DFT results

ScHfNb4 (P-3m1, No. 164) by PBEsol => density 8.79 g/cm³, energy above competing phases 81 meV/atom, states at Fermi level 1.21 per eV per atom
glassy 66.7SiO2·20K2O·13.3Na2O by r2SCAN+rVV10 (remark: a learned potential made the glass) => density 2.39 g/cm³
GeIrO3 (P21/c, No. 14) by r2SCAN => density 10.06 g/cm³, energy above competing phases 84 meV/atom, cohesive energy 5.20 eV/atom, states at Fermi level 0.28 per eV per atom
glassy Si$_{0.86}$La$_{0.14}$O$_{0.56}$N$_{0.91}$ by r2SCAN+rVV10 (remark: a learned potential made the glass) => density 3.523 g/cm³, Young's modulus 156.258 GPa, mean coordination of the cations 4.420, mean bond length 1.910 Å, formation energy -1.843 eV/atom
Bi2Sn5S8 (P-3m1, No. 164) by r2SCAN+rVV10 => density 5.65 g/cm³
Ba4MgAg (P4/mmm) by r2SCAN => density 3.98 g/cm³
Hf9Ta7N24 (R3, No. 146) by r2SCAN => density 10.91 g/cm³, cohesive energy 7.27 eV/atom, states at Fermi level 0.27 per eV per atom
In4As3P (P-43m) by r2SCAN+rVV10 => density 5.41 g/cm³, energy above competing phases 3 meV/atom, cohesive energy 3.27 eV/atom
glassy Ge13Se23S64 by r2SCAN+rVV10 (remark: a learned potential made the glass) => density 2.832 g/cm³, Young's modulus 10.786 GPa, mean coordination 2.260, mean bond length 2.204 Å, formation energy -0.044 eV/atom
Li8SF6 (R-3, No. 148) by r2SCAN => density 2.122 g/cm³, mean distance to the nearest neighbour 1.901 Å, lattice constant a 8.241 Å, lattice constant c 8.046 Å, mean distance from the Li site to its first shell of neighbours 1.867 Å
MnVTe3 (P21/m, No. 11) by r2SCAN+rVV10 => density 6.42 g/cm³, energy above competing phases 39 meV/atom, cohesive energy 3.70 eV/atom, states at Fermi level 0.37 per eV per atom
Li4BiNiO6 (C2, No. 5) by r2SCAN+U => density 5.71 g/cm³